When Sn replacing Ga in orthorhombic BaGaF5 (P2_12_12_1) is calculated with HSE06 hybrid DFT, the transition level ε(+1/−1) measured from the VBM is 5.81 eV and the transition level ε(+1/−1) measured down from the CBM is 2.73 eV.

We ran HSE06 hybrid DFT on Te vacancy in CuAlTeSe (Cc) (remark: further charges may be stable) and found that its transition level ε(+2/0) measured from the VBM is 0.43 eV and its transition level ε(+2/0) measured down from the CBM is 1.73 eV.

We ran r2SCAN with HSE06 band edges on a Mo-on-Bi antisite defect in alpha-Bi2Mo3O12 (site 4e at 0.09 0.13 0.42) (remark: further charges may be stable) and found that its transition level ε(+3/+2) measured from the VBM is 1.98 eV, its transition level ε(+3/+2) measured down from the CBM is 1.70 eV, its transition level ε(+2/+1) measured from the VBM is 2.25 eV, its transition level ε(+2/+1) measured down from the CBM is 1.44 eV, its transition level ε(+1/−1) measured from the VBM is 2.77 eV and its transition level ε(+1/−1) measured down from the CBM is 0.91 eV.

When the H interstitial in monoclinic InSb2S4Cl (C2/m) is calculated with r2SCAN+rVV10 with HSE06 band edges (remark: further charges may be stable), the transition level ε(+1/−1) measured from the VBM is 1.54 eV and the transition level ε(+1/−1) measured down from the CBM is 0.66 eV.

We ran r2SCAN+rVV10 with HSE06 band edges on Al replacing Mg in chalcopyrite MgSnAs2 and found that its transition level ε(+1/0) measured from the VBM is 1.28 eV and its transition level ε(+1/0) measured down from the CBM is 0.01 eV.

We ran HSE06 hybrid DFT on Ga replacing Ti in monoclinic Al4TiO8 (C2/m) (remark: further charges may be stable) and found that its transition level ε(+1/0) measured from the VBM is 0.36 eV, its transition level ε(+1/0) measured down from the CBM is 3.82 eV, its transition level ε(0/−1) measured from the VBM is 0.93 eV and its transition level ε(0/−1) measured down from the CBM is 3.25 eV.

We ran HSE06 hybrid DFT on a Mo vacancy defect in orthorhombic MoO3 (Pna2_1) (remark: further charges may be stable) and found that its transition level ε(+2/+1) measured from the VBM is 0.88 eV, its transition level ε(+2/+1) measured down from the CBM is 2.19 eV, its transition level ε(+1/0) measured from the VBM is 1.34 eV, its transition level ε(+1/0) measured down from the CBM is 1.73 eV, its transition level ε(0/−2) measured from the VBM is 1.43 eV and its transition level ε(0/−2) measured down from the CBM is 1.65 eV.

When a N-on-O antisite defect in orthorhombic Sr2PO3N (Pnma) (site 8d at 0.23 0.53 0.33) is calculated with r2SCAN with HSE06 band edges, the transition level ε(+1/0) measured from the VBM is 0.61 eV, the transition level ε(+1/0) measured down from the CBM is 4.64 eV, the transition level ε(0/−1) measured from the VBM is 1.50 eV and the transition level ε(0/−1) measured down from the CBM is 3.75 eV.

When a defect pair of Mg replacing Ti and Nb replacing Ti in tetragonal SrTiO3 is calculated with r2SCAN meta-GGA (remark: sensitive to the host's soft mode; the perfect host can distort, which the reference lacks; the host may rearrange around Mg_Ti–Nb_Ti(+1)), the transition level ε(+1/−1) measured from the VBM is -0.15 eV.

When an Ag-on-Ba antisite defect in hexagonal BaAgSb (P6_3/mmc) is calculated with r2SCAN+rVV10 with HSE06 band edges, the transition level ε(0/−1) measured from the VBM is 0.01 eV and the transition level ε(0/−1) measured down from the CBM is 0.50 eV.

When Li replacing Zn in tetragonal ordered ZnTe0.5Se0.5 (P-4m2) is calculated with HSE06 hybrid DFT, the transition level ε(0/−1) measured from the VBM is 0.07 eV and the transition level ε(0/−1) measured down from the CBM is 1.91 eV.

When Co replacing Sc in monoclinic ordered Sc2Se0.5S2.5 (C2/m) (site 4i at 0.18 0 0.12) is calculated with r2SCAN with HSE06 band edges, the transition level ε(+1/0) measured from the VBM is 0.28 eV and the transition level ε(+1/0) measured down from the CBM is 0.71 eV.